First-principles data

the strontium gallium arsenide Sr5Ga2As [I4/mcm, #140] was studied in DFT-r2SCAN, where its unit-cell volume equals 1061 Å³ and its number of formula units Z equals 4.
Within SevenNet-l3i5 (machine-learned potential), Nb2WCN2 [Imm2, #44] is found to have a volume of the conventional unit cell of 266.4 Å³, a number of formula units Z of 4 and a volume per atom of 11.10 Å³.
intermetallic Lu3PdNi2 [P4/mmm, #123] was studied in DFT-r2SCAN, where its unit cell volume (Z = 1) equals 110.0 Å³.
the sodium tin sulfide Na2SnS3 [C2/m, #12] was studied in DFT-r2SCAN, where its cell volume V equals 507.1 Å³, its number of atoms in the cell equals 24 and its volume per atom equals 21.13 Å³.
Within MACE-MPA-0 (machine-learned potential), ordered Cd0.25Zn0.75O [R3m, #160] is found to have a unit cell volume (hexagonal axes) of 323.1 Å³ and a number of atoms in the cell of 24.
Within MACE-MPA-0 (machine-learned potential), the calcium aluminum oxide Ca2Al2O5 [Ima2, #46] is found to have a unit cell volume (Z = 4) of 419.4 Å³.
Ba2(O2)F2 [C2/m, #12] was studied in r²SCAN+rVV10, where its conventional cell volume equals 213.2 Å³ and its number of formula units Z equals 2.
Pb2NbSnO6 [P4/mmm] was studied in SevenNet-0 (machine-learned potential), where its unit cell volume equals 140.5 Å³ and its number of formula units Z equals 1.
Within DFT-HSE06, the lanthanum cadmium palladium oxide La2CdPdO6 [P2_1/c, #14] is found to have a conventional cell volume of 268.8 Å³, a number of atoms in the cell of 20 and a volume per atom of 13.44 Å³.
Within DFT-PBEsol, the tungsten molybdenum chromium carbide WMo2CrC4 [Imm2, #44] is found to have a cell volume V (Z = 4) of 311.8 Å³.
Within DFT (LDA), the gallium aluminum telluride GaAlTe3 [R3c, #161] is found to have a conventional cell volume (hexagonal axes, Z = 6) of 786.6 Å³.
Sn3Ge12C [P3m1, #156] was studied in DFT-PBEsol, where its cell volume (Z = 1) equals 377.0 Å³.
Within DFT (LDA), the tin sulfide Sn4S5 [I4/m, #87] is found to have a cell volume of 428.2 Å³ and a number of atoms in the cell of 18.
Within MACE-MPA-0 (machine-learned potential), SnSiC2 [P-4m2] is found to have a unit cell volume of 53.16 Å³, a number of formula units Z of 1 and a volume per atom of 13.29 Å³.
the lithium aluminum iodide LiAlI4 [P-4m2, #115] was studied in PET-OMat-S+D3(BJ) (machine-learned potential), where its unit-cell volume equals 198.4 Å³ and its number of atoms in the cell equals 6.
ordered Mg0.25Zn0.75Te [P-4m2, #115] was studied in DFT-PBEsol, where its cell volume (8 atoms) equals 233.6 Å³ and its volume per atom equals 29.21 Å³.